## rhombohedral ZnSnF<sub>6</sub>(01-12)/hexagonal GaN(11-20) interface
r²SCAN+rVV10 results
ideal work of separation (W<sub>sep</sub>): 1.66 J/m^2
shortest interatomic distance across the interface: 1.87 Å
potential step due to the interface dipole: 2.77 eV

## P63mc BeO(11-20) on P-3m1 SrMg2Sb2(10-11)
r²SCAN+rVV10 results
ideal work of separation (W<sub>sep</sub>): 0.340 J/m^2
shortest interatomic distance across the interface: 2.29 Å
potential step due to the interface dipole: -0.490 eV

## cubic ScPt<sub>3</sub>(110)/orthorhombic Sr<sub>2</sub>Nb<sub>2</sub>O<sub>7</sub>(010) interface
r²SCAN+rVV10 results
remark: this method failed a lab check: work of separation
ideal work of separation (W<sub>sep</sub>): 1.56 J/m^2

## MoSi2-type TaNi<sub>2</sub>(001)/tetragonal Hf<sub>5</sub>Te<sub>4</sub>(110) interface
r²SCAN+rVV10 results
ideal work of separation (W<sub>sep</sub>): 2.30 J/m^2
shortest interatomic distance across the interface: 2.50 Å
junction contact potential: 1.69 eV

## cubic TiPtGe(100)/cubic PbS(100) interface
r²SCAN+rVV10 results
ideal work of separation (W<sub>sep</sub>): 1.77 J/m^2
shortest interatomic distance across the interface: 2.49 Å
potential step due to the interface dipole: 0.80 eV

## orthorhombic Co<sub>2</sub>Si(001)/rhombohedral ZnPtF<sub>6</sub>(01-12) interface
r²SCAN+rVV10 results
remark: this method failed a lab check: work of separation
ideal work of separation (W<sub>sep</sub>): 1.19 J/m^2

## cubic CoSi<sub>2</sub>(110)/tetragonal MgF<sub>2</sub>(110) interface
r²SCAN+rVV10 results
remark: this method failed a lab check: work of separation
ideal work of separation (W<sub>sep</sub>): 0.47 J/m^2

## tetragonal Sn(101)/tetragonal Mo<sub>2</sub>B(101) interface, fit 3
r²SCAN+rVV10 results
ideal work of separation (W<sub>sep</sub>): 2.95 J/m^2
shortest interatomic distance across the interface: 2.44 Å
junction contact potential: -0.00555 eV